{"compound": "Ti6PbBi", "space_group": "F4132", "method": "r²SCAN", "largest atomic moment [μB]": 0.71, "magnetisation [T]": 0.46, "size of the spin polarisation at Fermi level [%]": 37, "lead of parallel spins over the best other order [meV per magnetic atom]": 21}
{"compound": "10^19.3 cm⁻³ Be-doped GaAs from growth at 480 °C and anion share 0.7", "method": "r²SCAN", "remark": "an upper limit", "log10 of the compensating charge per cm³": 12}
{"compound": "AlIn2N3", "space_group": "P-3m1, trigonal", "system": "+4.5% shear strain between [0001] and [11-20]", "method": "HSE06@PBE", "computed band gap [eV]": 2.12}
{"compound": "CuBaSi2As3", "space_group": "P2_1/m, monoclinic", "method": "r²SCAN+rVV10, averaged at 300 K", "mean hole mass [mₑ]": 0.62}
{"compound": "AgScS2", "space_group": "P3m1", "method": "r²SCAN+rVV10", "net moment [μB per atom]": 0.00}
{"compound": "BaNi4BeAs3", "space_group": "Cmcm", "method": "r²SCAN", "computed band gap [eV]": 0.00}
{"compound": "MoSbO4", "space_group": "I41md", "method": "r²SCAN+U", "density [g/cm³]": 6.48, "energy above competing phases [meV/atom]": 2}
{"compound": "IrZr", "space_group": "Cmcm, orthorhombic", "method": "r²SCAN", "net moment [μB per atom]": 0.00}